Computed values

Ga₄Co₂Sc (R-3m, #166)
functional: DFT-r2SCAN
formation energy: -0.33 eV atom⁻¹

Mn2Co4AlSi (R-3m)
functional: DFT-PBEsol
formation energy: -0.43 eV atom⁻¹

YCaTeSe (R3m, #160)
functional: DFT-PBEsol
formation energy: -1.72 eV atom⁻¹

Tl2In2TeSe3 (Fmm2)
functional: r2SCAN+rVV10
formation energy: -0.61 eV atom⁻¹

VSnO₃F (P2₁, #4)
functional: r2SCAN+rVV10
formation energy: -2.46 eV atom⁻¹

Ir₄La₂GeSi₃ (P-4m2, #115)
functional: PET-OMat-S (machine-learned potential)
formation energy: -0.98 eV atom⁻¹

Sn₂Ir₂Ce (P4/nmm, #129)
functional: DFT-r2SCAN
formation energy: -0.63 eV atom⁻¹

Cu₂Pd₃Mg₂ (C2/m, #12)
functional: DFT-r2SCAN
formation energy: -0.41 eV atom⁻¹

potassium hexafluorotantalate(V) (KTaF₆) (R-3m, #166)
functional: DFT (LDA)
formation energy: -3.45 eV atom⁻¹

CuGeAsTe (Pmn2₁, #31)
functional: DFT-r2SCAN
formation energy: -0.09 eV atom⁻¹

AuPdPt₄ (P4/mmm, #123)
functional: DFT-r2SCAN
formation energy: 0.01 eV atom⁻¹

tiemannite (mercury(II) selenide)
functional: r2SCAN-L
formation energy: -0.19 eV atom⁻¹
experiment: formation enthalpy = -60 kJ/mol (α, 298.15 K, third-law evaluation, gas flow vapour pressure)